Computed values

With r2SCAN+rVV10, we obtain for Ca$_4$SSe$_3$ in P2/c (at 300 K) an ω at 50% κ$_{ph}$ accumulation of 62 cm-1 and an ω at 90% κ$_{ph}$ accumulation of 124 cm-1. With r2SCAN+U, we obtain for CuCo2(AsO4)2 in P-1 (at 600 K) an ω at 50% κ$_{ph}$ accumulation of 61 cm-1 and an ω at 90% κ$_{ph}$ accumulation of 165 cm-1. Calculations on perovskite terbium orthochromite (at 600 K) with r2SCAN+U yield an ω at 50% κ$_{ph}$ accumulation of 66 cm-1 and an ω at 90% κ$_{ph}$ accumulation of 258 cm-1. With r2SCAN+rVV10, we obtain for BK$_3$S$_3$ in P2$_1$/c (at 300 K) an ω at 50% κ$_{ph}$ accumulation of 35 cm-1 and an ω at 90% κ$_{ph}$ accumulation of 124 cm-1. With r2SCAN+U, we obtain for GaNiO$_4$Zn in C2/c (at 300 K) an ω at 50% κ$_{ph}$ accumulation of 71 cm-1 and an ω at 90% κ$_{ph}$ accumulation of 145 cm-1. With r2SCAN+U, we obtain for CrGeO$_6$V in P4$_2$nm (at 600 K) an ω at 50% κ$_{ph}$ accumulation of 113 cm-1 and an ω at 90% κ$_{ph}$ accumulation of 328 cm-1. With r2SCAN+rVV10, we obtain for greenockite (cadmium monosulfide) (at 300 K) an ω at 50% κ$_{ph}$ accumulation of 40 cm-1 and an ω at 90% κ$_{ph}$ accumulation of 78 cm-1. With r2SCAN+rVV10, we obtain for HfS$_6$Ti in Pm (at 300 K) an ω at 50% κ$_{ph}$ accumulation of 52 cm-1 and an ω at 90% κ$_{ph}$ accumulation of 144 cm-1. With r2SCAN+rVV10, we obtain for In7S10 in R32 (at 300 K) an ω at 50% κ$_{ph}$ accumulation of 21 cm-1 and an ω at 90% κ$_{ph}$ accumulation of 43 cm-1. Calculations on Se$_5$Ti in Cmcm (at 600 K) with r2SCAN+rVV10 yield an ω at 50% κ$_{ph}$ accumulation of 50 cm-1 and an ω at 90% κ$_{ph}$ accumulation of 120 cm-1. With r2SCAN, we obtain for La$_2$OS$_2$ in Cmc2$_1$ (at 600 K) an ω at 50% κ$_{ph}$ accumulation of 47 cm-1 and an ω at 90% κ$_{ph}$ accumulation of 164 cm-1. Calculations on Ba$_4$STe$_3$ in Pmmm (at 300 K) with r2SCAN+rVV10 yield an ω at 50% κ$_{ph}$ accumulation of 46 cm-1 and an ω at 90% κ$_{ph}$ accumulation of 87 cm-1.